Calculated properties

the Ge0.15625Si0.84375/Si heterojunction grown on Si0.5Ge0.5(001) was studied in HSE06 + SOC, where its CBO (Si relative to Ge0.15625Si0.84375) equals -0.127 eV, its VBO (Ge0.15625Si0.84375 relative to Si) equals 0.0710 eV, its calculated bandgap of Ge0.15625Si0.84375 equals 0.849 eV and its calculated bandgap of Si equals 0.793 eV.
the InAs/In0.4375Al0.5625As0.9375Sb0.0625 heterojunction grown on InAs(001) was studied in HSE06 + SOC, where its CBO (In0.4375Al0.5625As0.9375Sb0.0625 relative to InAs) equals 0.658 eV, its VBO (InAs relative to In0.4375Al0.5625As0.9375Sb0.0625) equals 0.0345 eV, its calculated bandgap of InAs equals 0.300 eV and its calculated bandgap of In0.4375Al0.5625As0.9375Sb0.0625 equals 0.992 eV.